Simulation summary

ordered In0.25Ga0.25Al0.5N (No. 115)
functional: DFT-PBE
unit-cell volume: 97.05 Å³
number of atoms in the cell: 8
volume per atom: 12.13 Å³

CsBSe2 (No. 167)
functional: DFT-HSE06
unit-cell volume (hexagonal axes, 72 atoms): 2608 Å³

CsScTeSe (R3m)
functional: r2SCAN+rVV10
unit-cell volume (hexagonal axes): 383.0 Å³
number of formula units Z: 3

Pb2SeS (No. 115)
functional: DFT-r2SCAN
unit-cell volume: 151.8 Å³
number of formula units Z: 1

Cs3TeI (No. 11)
functional: r2SCAN+rVV10
unit-cell volume: 557.6 Å³
number of formula units Z: 2
volume per atom: 55.76 Å³

strontium aluminum telluride (Sr2AlTe4) (No. 11)
functional: DFT-PBEsol
unit-cell volume: 453.3 Å³
number of atoms in the cell: 14

cesium copper phosphide (CsCu2P) (No. 141)
functional: DFT-HSE06
unit-cell volume (16 atoms): 492.7 Å³

bismuth tin telluride (Bi2SnTe2) (No. 139)
functional: DFT-r2SCAN
unit-cell volume: 667.4 Å³
number of formula units Z: 4

manganese rhodium aluminum silicide (Mn2Rh4AlSi) (No. 123)
functional: DFT-PBEsol
unit-cell volume (8 atoms): 104.6 Å³

Li2TeS4 (No. 121)
functional: optPBE-vdW
unit-cell volume (Z = 2): 354.0 Å³

lutetium aluminum titanium oxide (Lu3Al3Ti2O12) (No. 230)
functional: DFT-r2SCAN
unit-cell volume: 1786 Å³
number of atoms in the cell: 160

intermetallic MgIrSn (No. 70)
functional: DFT-r2SCAN
unit-cell volume (48 atoms): 933.6 Å³

Ce4CS3 (No. 13)
functional: DFT-r2SCAN
unit-cell volume (16 atoms): 372.2 Å³
volume per atom: 23.26 Å³

ordered HfGe0.5Si0.5O4 (No. 82)
functional: SevenNet-l3i5 (machine-learned potential)
unit-cell volume (24 atoms): 245.3 Å³

K2H2Te (C2/c)
functional: SCAN+rVV10
unit-cell volume: 535.1 Å³
number of atoms in the cell: 20
volume per atom: 26.75 Å³

HfZr2GeO8 (No. 6)
functional: SevenNet-l3i5 (machine-learned potential)
unit-cell volume: 239.8 Å³
number of formula units Z: 1
volume per atom: 19.99 Å³

lithium thallium oxide (LiTlO) (No. 129)
functional: rev-vdW-DF2
unit-cell volume (Z = 2): 90.48 Å³

TiO2 (P6222)
functional: revPBE
unit-cell volume: 182.7 Å³
number of atoms in the cell: 9
volume per atom: 20.30 Å³

Rb(H2SeO3)(HSeO3) (No. 19)
functional: r2SCAN+D4
unit-cell volume (Z = 4): 647.0 Å³

hafnium sulfide (Hf2S3) (No. 12)
functional: DFT-r2SCAN
unit-cell volume: 395.4 Å³
number of atoms in the cell: 20
volume per atom: 19.77 Å³

NbRuSi (P-62m)
functional: DFT-PBEsol
unit-cell volume (9 atoms): 130.3 Å³

CuInSTe (No. 9)
functional: r2SCAN+rVV10
unit-cell volume: 400.1 Å³
number of atoms in the cell: 16

ordered Sn0.5Si0.5C (No. 25)
functional: DFT (LDA)
unit-cell volume: 57.42 Å³
number of atoms in the cell: 4

niobium telluride (Nb5Te4) (No. 87)
functional: DFT-r2SCAN
unit-cell volume: 398.4 Å³
number of atoms in the cell: 18